Calculated properties

r2SCAN meta-GGA run on Ta2Si (space group I4/mcm), species: Mg, start: crystal finished: −ΔE for reaction with Mg(s) = 0.00 eV per Mg atom, first-stage gravimetric Mg uptake capacity = 0.0 %